DFT results

tetragonal YNiGa5 (P4/mmm, tetragonal); r²SCAN; plasma frequency along the a axis: 6.5 eV; ωp (E ∥ c): 4.5 eV
hexagonal TaCuAl (P-62m, hexagonal); WC; near-Fermi-level density of states (DOS, window half-width ≈ 0.2 eV): 0.537 states/eV per atom